{"formula": "Hg3PaS2Cl6", "sg": "C2/m", "xc": "r2SCAN+rVV10", "Hg 5d orbital occupancy per atom": 9.9, "barycentre of the filled part of the Hg 5d band referenced to the Fermi energy [eV]": -7.84, "Pa 6d orbital occupancy per atom": 2.2, "S 3p orbital occupancy per atom": 4.7}
{"formula": "FeRhSbO6", "sg": "#163", "xc": "r2SCAN+U", "Sb 5p orbital occupancy per atom": 1.0, "barycentre of the filled part of the Sb 5p band referenced to the Fermi energy [eV]": -5.71, "O 2p orbital occupancy per atom": 5.0, "barycentre of the filled part of the O 2p band referenced to the Fermi energy [eV]": -3.66}
{"formula": "CsBe2AcF8", "sg": "#148", "xc": "r2SCAN meta-GGA", "F 2p orbital occupancy per atom": 5.6, "mean energy of the filled fluorine 2p states measured from the valence band edge [eV]": -1.88}
{"formula": "PdPt3Ga4", "sg": "R3", "xc": "r2SCAN meta-GGA", "Ga 4p orbital occupancy per atom": 2.1, "barycentre of the filled part of the Ga 4p band referenced to the Fermi energy [eV]": -4.52}
{"formula": "Sm6Co2Ga", "sg": "#71", "xc": "r2SCAN meta-GGA", "Ga 4p orbital occupancy per atom": 2.4, "barycentre of the filled part of the Ga 4p band referenced to the Fermi energy [eV]": -1.54}
{"formula": "Cs4Zn2PbSn", "sg": "#38", "xc": "r2SCAN meta-GGA", "Pb 6p orbital occupancy per atom": 4.0, "mean energy of the filled lead 6p states measured from the valence band edge [eV]": -1.03, "Sn 5s orbital occupancy per atom": 1.7, "mean energy of the filled tin 5s states measured from the valence band edge [eV]": -6.45, "Sn 5p orbital occupancy per atom": 4.0, "mean energy of the filled tin 5p states measured from the valence band edge [eV]": -1.09}
{"formula": "Fe3Ni12Pt", "sg": "#123", "xc": "r2SCAN meta-GGA", "Fe 3d orbital occupancy per atom": 6.6, "barycentre of the filled part of the Fe 3d band referenced to the Fermi energy [eV]": -3.73, "Ni 3d orbital occupancy per atom": 8.8, "barycentre of the filled part of the Ni 3d band referenced to the Fermi energy [eV]": -2.41, "Pt 5d orbital occupancy per atom": 9.1, "barycentre of the filled part of the Pt 5d band referenced to the Fermi energy [eV]": -3.91}
{"formula": "Y3Sc3In2", "sg": "#47", "xc": "r2SCAN meta-GGA", "Y 4d orbital occupancy per atom": 2.2, "barycentre of the filled part of the Y 4d band referenced to the Fermi energy [eV]": -1.31, "Sc 3d orbital occupancy per atom": 1.7, "barycentre of the filled part of the Sc 3d band referenced to the Fermi energy [eV]": -0.96, "In 5s orbital occupancy per atom": 1.2, "barycentre of the filled part of the In 5s band referenced to the Fermi energy [eV]": -5.78}
{"formula": "MgPd4Ag4", "sg": "#139", "xc": "r2SCAN meta-GGA", "Pd 4d orbital occupancy per atom": 9.5, "barycentre of the filled part of the Pd 4d band referenced to the Fermi energy [eV]": -2.18, "Ag 4d orbital occupancy per atom": 9.9, "barycentre of the filled part of the Ag 4d band referenced to the Fermi energy [eV]": -4.68}
{"formula": "C12H16FeN6O2S2", "sg": "#2", "xc": "r2SCAN+rVV10", "N 2p orbital occupancy per atom": 3.4, "mean energy of the filled nitrogen 2p states measured from the valence band edge [eV]": -5.29, "H 1s orbital occupancy per atom": 0.5, "mean energy of the filled hydrogen 1s states measured from the valence band edge [eV]": -6.87, "S 3p orbital occupancy per atom": 4.3, "mean energy of the filled sulfur 3p states measured from the valence band edge [eV]": -2.82}
{"formula": "Na5HgS3", "sg": "#15", "xc": "r2SCAN meta-GGA", "Hg 5d orbital occupancy per atom": 10, "barycentre of the filled part of the Hg 5d band referenced to the Fermi energy [eV]": -7.11, "S 3p orbital occupancy per atom": 5.3, "barycentre of the filled part of the S 3p band referenced to the Fermi energy [eV]": -2.73}
{"formula": "Zn5SeS4", "sg": "P3m1", "xc": "r2SCAN meta-GGA", "Zn 3d orbital occupancy per atom": 10, "mean energy of the filled zinc 3d states measured from the valence band edge [eV]": -6.60, "Se 4p orbital occupancy per atom": 5.2, "mean energy of the filled selenium 4p states measured from the valence band edge [eV]": -2.56, "S 3p orbital occupancy per atom": 5.2, "mean energy of the filled sulfur 3p states measured from the valence band edge [eV]": -3.10}